Calculated properties

Within r²SCAN, Nb3Te2 (space group P21/m) is found to have a mean Bader charge (Nb) of 0.57 e and a mean Bader charge (Te) of -0.85 e. Within r²SCAN+rVV10 shifted to the HSE06 gap, tetragonal Cs4HfS4 (space group I-42m, #121) is found to have a refractive index at 589 nm (across c) of 1.97 and a refractive index at 589 nm (along c) of 1.98.